DFT results

formula & space group & functional & magnetic moment per formula unit [μB] \\
\hline
intermetallic Mn2FeAl3 & #123 & PBEsol+SOC & 4.13 \\
calcite-type CrBO3 & - & DFT-r2SCAN & 0.00 \\
strontium tin sulfide SrSnS3 & #62 & DFT-r2SCAN & 0.00 \\
potassium thorium vanadium oxide K2ThV2O8 & #166 & DFT-r2SCAN & 0.00 \\